DFT results

compound	space group	theory	phonon contribution to the Helmholtz free energy (T = 50 K) [meV/atom]	phonon contribution to the Helmholtz free energy (T = 100 K) [meV/atom]	phonon contribution to the Helmholtz free energy (T = 200 K) [meV/atom]	phonon contribution to the Helmholtz free energy (T = 298 K) [meV/atom]	phonon contribution to the Helmholtz free energy (T = 600 K) [meV/atom]	phonon contribution to the Helmholtz free energy (T = 1000 K) [meV/atom]
rock-salt gadolinium monotelluride	-	r2SCAN+rVV10	17	9	-21	-63	-238	-529
Ba4Ir6O19	I23	DFT (r2SCAN)	64	62	51	33	-60	-238
monoclinic BaCa5Te6	#12	r2SCAN+rVV10	21	14	-12	-50	-211	-485
SrBi2SnS6	R3	r2SCAN+rVV10	29	24	2	-31	-175	-424